Calculated properties

At the PET-MAD-S 1.6 (machine-learned potential) level, tetragonal HfTi<sub>2</sub>Pt<sub>4</sub>As<sub>4</sub> (#121) shows a formation energy of -0.8 eV/atom.

According to r²SCAN, Y2RhGeSi (C2/m) has a formation energy of -1.0 eV/atom.

At the r2SCAN+rVV10 level, tetragonal ordered HgTe<sub>0.5</sub>S<sub>0.5</sub> (#122) shows a formation energy of -0.2 eV/atom.

According to r2SCAN+U, NiAu2GaO4 (P-3m1) has a formation energy of -1.1 eV/atom.

At the r²SCAN level, cubic Sc<sub>3</sub>Ir<sub>4</sub>Zn (#229) shows a formation energy of -0.9 eV/atom.

At the r²SCAN level, tetragonal Ba<sub>2</sub>HoO<sub>3</sub>Cl (#129) shows a formation energy of -3.3 eV/atom.

According to GGA-PBEsol, Cu2Al2TeSeS2 (P1) has a formation energy of -0.6 eV/atom.

At the r²SCAN level, Ba4Ga6O12Te (I-43m) shows a formation energy of -2.4 eV/atom.

At the r2SCAN+rVV10 level, TiTeF8 (P212121) shows a formation energy of -3.0 eV/atom.

According to r²SCAN, aphthitalite (K<sub>1.5</sub>Na<sub>0.5</sub>SO<sub>4</sub>) has a formation energy of -2.0 eV/atom.

At the LDA level, rhombohedral YZrSb<sub>2</sub> (#166) shows a formation energy of -0.9 eV/atom.

At the r2SCAN+U level, monoclinic Sr<sub>7</sub>Mn<sub>7</sub>O<sub>20</sub> (#10) shows a formation energy of -2.5 eV/atom.

According to r²SCAN, cubic ordered Ta<sub>0.4375</sub>Nb<sub>0.5625</sub> (#221) has a formation energy of 0.0 eV/atom.

At the SevenNet-0 (machine-learned potential) level, CaIrO3-type magnesium metagermanate shows a formation energy of -2.0 eV/atom. As measured, MgGeO3 (phase not stated) has a formation enthalpy of -1208.3 kJ/mol (298 K).

According to r²SCAN, orthorhombic ordered Ge<sub>0.2</sub>Si<sub>0.8</sub>C (#44) has a formation energy of -0.2 eV/atom.

At the r²SCAN level, tetragonal Ti<sub>2</sub>N<sub>2</sub>S (#139) (remark: doubtful) shows a formation energy of -1.6 eV/atom.

According to r²SCAN, hexagonal Co<sub>5</sub>Si<sub>3</sub> (#193) has a formation energy of -0.3 eV/atom.

At the r2SCAN+rVV10 level, rhombohedral Y<sub>8</sub>Si<sub>3</sub>Te<sub>4</sub>Se (#166) shows a formation energy of -1.5 eV/atom.

At the r²SCAN level, Sc3Cu2Ga4 (C2/m) shows a formation energy of -0.6 eV/atom.

At the AM05 level, Mn3Sn (Pm-3m) (remark: not the ground state; doubtful: it includes the strain energy of another functional's geometry) shows a formation energy of 0.4 eV/atom.

According to r²SCAN, monoclinic Ni<sub>2</sub>AlP (#14) has a formation energy of -0.6 eV/atom.

At the r²SCAN level, tetragonal ruthenia (#141) shows a formation energy of -1.0 eV/atom. As measured, RuO2 (P42/mnm) has a formation enthalpy of -72.8 kcal/mol (298 K).

At the r²SCAN level, orthorhombic VRu<sub>2</sub>P (#63) shows a formation energy of -0.5 eV/atom.

According to r²SCAN, monoclinic TiMnO<sub>4</sub> (#14) has a formation energy of -2.7 eV/atom.